Formula & Space group & Theory & Remark & Formation enthalpy [eV/atom] & measured \\
\hline
Co3IrS8 & R-3, rhombohedral & r2SCAN & - & -0.48 & - \\
WAlC2 & P3m1 & PET-MAD-S 1.6 (machine-learned potential) & - & 0.18 & - \\
TiAl3 & P4/mmm & LDA & doubtful: it includes the strain energy of another functional's geometry & -0.18 & TiAl3 (DO22, I4/mmm): formation enthalpy -146.4 kJ/mol (298 K) \\
Mn3Fe4P & Im-3m, cubic & r2SCAN & - & 0.09 & - \\